DFT results

Calculations on ZrTiTe4 (space group P2/m) with r2SCAN+rVV10 yield an imaginary dielectric function ε<sub>2</sub> (interband only) at 3 eV of 9.8 and an imaginary dielectric function ε<sub>2</sub> (interband only) at 5 eV of 7.2.